DFT results

According to SevenNet-l3i5 (machine-learned potential), YCuSnSe<sub>2</sub>S (No. 9) has a unit cell volume of 576.6 Å³ and a number of atoms in the cell of 24. At the DFT (PBE) level, Mg<sub>3</sub>ZnTe<sub>4</sub> (No. 215) shows a conventional cell volume of 265.6 Å³ and a number of formula units Z of 1. According to DFT (r2SCAN), soddyite (U<sub>2</sub>SiO<sub>8</sub>·2H<sub>2</sub>O) has a cell volume of 1731 Å³ and a number of atoms in the cell of 136. According to r2SCAN+U, CaLaV<sub>2</sub>O<sub>6</sub> (No. 6) has a cell volume V of 229.0 Å³ and a number of atoms in the cell of 20. At the r2SCAN+rVV10 level, GeSb<sub>2</sub>Se<sub>4</sub> (No. 160) shows a volume of the unit cell (hexagonal axes) of 544.5 Å³ and a number of atoms in the cell of 21. According to DFT (LDA), CoSb2O6 (P42/mnm) has a unit cell volume of 197.8 Å³ and a number of formula units Z of 2. According to PET-OMat-S (machine-learned potential), Ta2Mo3Ni (R-3m) has a cell volume V (hexagonal axes) of 288.5 Å³ and a number of atoms in the cell of 18. At the DFT (r2SCAN) level, LaPt<sub>2</sub>AlGe (No. 129) shows a conventional cell volume of 194.6 Å³ and a number of formula units Z of 2. According to r2SCAN+D3(BJ)-ATM, BaSnWO6 (P312) has a volume of the unit cell of 140.6 Å³ and a number of formula units Z of 1. According to DFT (PBEsol), Na<sub>3</sub>Pt<sub>4</sub>B<sub>2</sub> (No. 38) has a unit cell volume of 308.2 Å³ and a number of atoms in the cell of 18. According to DFT (r2SCAN), Hf<sub>6</sub>Sn<sub>2</sub>As (No. 189) has a cell volume (Z = 1) of 188.7 Å³. According to HSE12s, V<sub>2</sub>Co<sub>3</sub>Al (No. 123) (remark: doubtful) has a volume of the conventional unit cell (Z = 1) of 76.12 Å³. At the PET-MAD-S 1.6 (machine-learned potential) level, InGa<sub>2</sub>P<sub>2</sub>As (No. 8) shows a unit cell volume (Z = 2) of 273.6 Å³. According to DFT (PBEsol), MgYNi<sub>2</sub>Ga<sub>2</sub> (No. 164) has a volume of the conventional unit cell (Z = 1) of 97.44 Å³. At the PET-OMat-S (machine-learned potential) level, ilmenite-type ZnTiO3 (R-3) shows a volume of the unit cell (hexagonal axes, 30 atoms) of 321.0 Å³. At the hybrid DFT (HSE06) level, Li<sub>2</sub>AgPO<sub>4</sub> (No. 31) shows a volume of the unit cell (Z = 2) of 177.3 Å³. At the DFT (PBE) level, alpha-cesium lead iodide shows a cell volume (5 atoms) of 263.1 Å³. According to DFT (r2SCAN), cobalt blue (CoAl<sub>2</sub>O<sub>4</sub>) (remark: not the ground state) has a cell volume V (56 atoms) of 530.2 Å³ and a volume per atom of 9.468 Å³. According to SOGGA, Sr<sub>2</sub>Cu<sub>3</sub>O<sub>5</sub> (No. 65) has a unit-cell volume of 258.3 Å³ and a number of formula units Z of 2. According to DFT (PBEsol), RbYCl<sub>2</sub>Br<sub>2</sub> (No. 160) has a unit cell volume (hexagonal axes) of 560.5 Å³ and a number of atoms in the cell of 18. According to DFT (PBE), trigonal yttrium lutetium aluminum oxide YLuAl2O6 (P-3m1, trigonal) has a volume of the unit cell of 117.0 Å³ and a number of formula units Z of 1. According to PBE0, KInO<sub>2</sub> (No. 194) has a unit cell volume of 115.6 Å³ and a number of atoms in the cell of 8. According to PBE+D3(BJ), MoWSe4 (C2/m) has a cell volume V of 475.1 Å³ and a number of formula units Z of 4. According to r2SCAN+D3(BJ), InAl<sub>2</sub>S<sub>3</sub> (No. 12) has a volume of the unit cell (24 atoms) of 566.1 Å³. At the SG4 level, Ta<sub>2</sub>W<sub>3</sub>Sn (No. 65) shows a cell volume V (Z = 2) of 203.5 Å³ and a volume per atom of 16.96 Å³. According to r2SCAN+rVV10, Sc<sub>5</sub>SbSe<sub>4</sub> (No. 166) has a unit cell volume (hexagonal axes) of 632.1 Å³ and a number of formula units Z of 3. According to r2SCAN+rVV10, Tl5I3Br2 (C2/m) has a cell volume of 786.0 Å³, a number of formula units Z of 2 and a volume per atom of 39.30 Å³. According to DFT (r2SCAN), Ca<sub>3</sub>La<sub>3</sub>As<sub>2</sub>PS<sub>3</sub> (No. 8) has a cell volume of 638.5 Å³ and a number of formula units Z of 2. According to DFT (r2SCAN), Mg<sub>2</sub>PtAuGa (No. 15) has a cell volume V (Z = 4) of 362.2 Å³ and a volume per atom of 18.11 Å³. According to DFT (PBEsol), BaSr<sub>2</sub>S<sub>3</sub> (No. 164) has a volume of the unit cell of 169.8 Å³ and a number of formula units Z of 1. According to hybrid DFT (HSE06), ScGaN2 (R-3m) has a conventional cell volume (hexagonal axes) of 124.3 Å³ and a number of formula units Z of 3. At the MACE-MPA-0 (machine-learned potential) level, Zn<sub>2</sub>Hg<sub>2</sub>S<sub>2</sub>TeSe (No. 6) shows a volume of the conventional unit cell of 214.6 Å³, a number of formula units Z of 1 and a volume per atom of 26.82 Å³.